orthorhombic ZnV₃O₈ in Iba2
functional: r²SCAN+U
rms displacement along one axis at 0 K (Zn): 0.043 Å
rms displacement along one axis at 0 K (V): 0.038 Å
rms displacement along one axis at 0 K (O): 0.060 Å

vuagnatite (CaAlSiO₄(OH))
functional: r2SCAN
rms displacement along one axis at 0 K (Ca): 0.045 Å
rms displacement along one axis at 0 K (Al): 0.044 Å
rms displacement along one axis at 0 K (H): 0.114 Å
rms displacement along one axis at 0 K (Si): 0.039 Å
rms displacement along one axis at 0 K (O): 0.052 Å

orthorhombic Ba₂ScAlSe₅ in Cmc2₁
functional: r²SCAN+rVV10
rms displacement along one axis at 0 K (Ba): 0.040 Å
rms displacement along one axis at 0 K (Sc): 0.048 Å
rms displacement along one axis at 0 K (Al): 0.053 Å
rms displacement along one axis at 0 K (Se): 0.044 Å

trigonal BaMg₂Bi₂ in P3̄m1
functional: r²SCAN+rVV10
rms displacement along one axis at 0 K (Ba): 0.041 Å
rms displacement along one axis at 0 K (Mg): 0.063 Å
rms displacement along one axis at 0 K (Bi): 0.036 Å

monoclinic Sr₆Te₅Se in C2/m
functional: r²SCAN+rVV10
rms displacement along one axis at 0 K (Sr): 0.045 Å
rms displacement along one axis at 0 K (Te): 0.041 Å
rms displacement along one axis at 0 K (Se): 0.046 Å

L12 Ni₃Si
functional: r2SCAN
rms displacement along one axis at 0 K (Ni): 0.039 Å
rms displacement along one axis at 0 K (Si): 0.048 Å

rhombohedral NaNiAsO₄ in R3̄
functional: r²SCAN+U
rms displacement along one axis at 0 K (Na): 0.086 Å
rms displacement along one axis at 0 K (Ni): 0.040 Å
rms displacement along one axis at 0 K (As): 0.035 Å
rms displacement along one axis at 0 K (O): 0.064 Å

CrP4 in C2/c
functional: r2SCAN
rms displacement along one axis at 0 K (Cr): 0.038 Å
rms displacement along one axis at 0 K (P): 0.044 Å

cubic RbY₃F₁₀ in Fm3̄m
functional: r2SCAN
rms displacement along one axis at 0 K (Rb): 0.049 Å
rms displacement along one axis at 0 K (Y): 0.035 Å
rms displacement along one axis at 0 K (F): 0.062 Å

cubic K₂SiF₆ in Fm3̄m
functional: r2SCAN
rms displacement along one axis at 0 K (K): 0.063 Å
rms displacement along one axis at 0 K (Si): 0.050 Å
rms displacement along one axis at 0 K (F): 0.071 Å

4Ha-TaSe₂
functional: r²SCAN+rVV10
rms displacement along one axis at 0 K (Ta): 0.030 Å
rms displacement along one axis at 0 K (Se): 0.038 Å

orthorhombic NaAlI₄ in Pnma
functional: r²SCAN+rVV10
rms displacement along one axis at 0 K (Na): 0.090 Å
rms displacement along one axis at 0 K (Al): 0.058 Å
rms displacement along one axis at 0 K (I): 0.054 Å

Mg2SnVO6 in P1
functional: r²SCAN+U
rms displacement along one axis at 0 K (Mg): 0.049 Å
rms displacement along one axis at 0 K (Sn): 0.030 Å
rms displacement along one axis at 0 K (V): 0.036 Å
rms displacement along one axis at 0 K (O): 0.053 Å

tetragonal Cs₃MnCl₅ in I4/mcm
functional: r²SCAN+U+rVV10
rms displacement along one axis at 0 K (Cs): 0.051 Å
rms displacement along one axis at 0 K (Mn): 0.055 Å
rms displacement along one axis at 0 K (Cl): 0.072 Å

monoclinic CuAuS₄ in P2/c
functional: r2SCAN
rms displacement along one axis at 0 K (Cu): 0.051 Å
rms displacement along one axis at 0 K (Au): 0.033 Å
rms displacement along one axis at 0 K (S): 0.051 Å

orthorhombic HfFe₂Si₂ in Pbcm
functional: r2SCAN
rms displacement along one axis at 0 K (Hf): 0.029 Å
rms displacement along one axis at 0 K (Fe): 0.039 Å
rms displacement along one axis at 0 K (Si): 0.046 Å